* fluorite-type PrH2(111)/cubic CaS(100) Schottky contact: r²SCAN+rVV10 with HSE06 band edges (remark: this method failed a lab check: a barrier's change between two metals on one substrate; 4f levels left out) electron barrier 0.119 eV, hole barrier 3.28 eV
* R-3m PdCoO2(0001) on Cm B4C(010): r²SCAN+rVV10 with HSE06 band edges (remark: this method failed a lab check: a barrier's change between two metals on one substrate) electron barrier 2.37 eV, hole barrier 1.41 eV
* Y2O3(110) (bixbyite structure)/Ag(001) interface: r²SCAN+rVV10 with HSE06 band edges electron barrier 2.69 eV
* P6/mmm YSi2(11-20) on I41/a SrMoO4(112): r²SCAN+rVV10 with HSE06 band edges (remark: this method failed a lab check: a barrier's change between two metals on one substrate) electron barrier 0.40 eV, hole barrier 4.78 eV
* α-Al(111)/antifluorite K2Te(111) Schottky contact, coincidence cell 2: r²SCAN+rVV10 with HSE06 band edges (remark: this method failed a lab check: a barrier's change between two metals on one substrate) electron barrier 0.773 eV, hole barrier 2.01 eV
* 1L-GaS/CoSi2(110): r²SCAN+rVV10 with HSE06 band edges (remark: this method failed a lab check: a barrier's change between two contacts, against spectra) electron barrier 0.69 eV, hole barrier 2.584 eV
* a-HfO1.22N0.52/GaN gate stack: r²SCAN with hybrid band edges (remark: a learned potential made the glass; this method failed a lab check: barrier for electrons) electron barrier 0.974 eV
* film of V on diamond(111): r²SCAN with HSE06 band edges (remark: this method failed its lab check) electron barrier 4.37 eV, hole barrier 0.93 eV